Computed values

[r2SCAN+U] CrSiF6 (#2): net magnetic moment μ = 0.50 μB/atom
[DFT-r2SCAN] VMo (Fd-3m): net magnetic moment μ = 0.00 μB/atom
[DFT-r2SCAN] Ba2YAg5Se6 (C2/m): net magnetic moment μ = 0.00 μB/atom
[DFT-r2SCAN] La6Pt2C (#14): net magnetic moment μ = 0.05 μB/atom
[DFT-r2SCAN] V2Ni (#136): net magnetic moment μ = 0.12 μB/atom
[r2SCAN+U] SrNiCo2O6 (#63): net magnetic moment μ = 0.00 μB/atom
[DFT-PBEsol] Sc6Co3NiZn2 (I4mm): net magnetic moment μ = 0.05 μB/atom
[r2SCAN+U] CaTi2O4 (#88): net magnetic moment μ = 0.00 μB/atom